First-principles data

Crystal  Space group  Case  Method  Result
RbCs3Te2  P-4m2  -  r²SCAN+D3(BJ)  lowest Γ-point phonon frequency excluding acoustic modes (imaginary reported as negative) 36.67 cm⁻¹; ⟨ε_∞⟩ 3.302; isotropically averaged refractive index n(λ → ∞) 1.817; Δn (n_e − n_o) 0.001
LaLuScCd3  I4/mmm  -  MACE-MPA-0 (machine-learned potential)  lowest Γ-point phonon frequency excluding acoustic modes (imaginary reported as negative) 24.47 cm⁻¹
RaB2H6  R3m  -  PET-MAD-S 1.6 (machine-learned potential)  lowest Γ-point phonon frequency excluding acoustic modes (imaginary reported as negative) 119.1 cm⁻¹
HgZn7S6Te2  P3m1  +1% biaxial strain in the (0001) plane  r2SCAN  lowest Γ-point phonon frequency excluding acoustic modes (imaginary reported as negative) 21.53 cm⁻¹; κ_l,avg (300 K) 3.246 W/m·K; κ_ph(300 K) perpendicular to the c axis 4.036 W/m·K; direction-averaged lattice contribution to the thermal conductivity at 300 K with every element isotopically pure 3.332 W/m·K
Mg2Cd3Te5  R3m  -2% biaxial strain in the (10-10) plane  PBEsol  lowest Γ-point phonon frequency excluding acoustic modes (imaginary reported as negative) 18.81 cm⁻¹
Sc4Se5S  Pm  -  HSE06  lowest Γ-point phonon frequency excluding acoustic modes (imaginary reported as negative) 63.39 cm⁻¹
1T-PtTe2  -  sheared by +0.75% between the [1-100] and [11-20] axes  HSEsol  lowest Γ-point phonon frequency excluding acoustic modes (imaginary reported as negative) 115.3 cm⁻¹
Al2Ga3BAs6  P3m1  -  GFN1-xTB (tight binding)  lowest Γ-point phonon frequency excluding acoustic modes (imaginary reported as negative) 32.17 cm⁻¹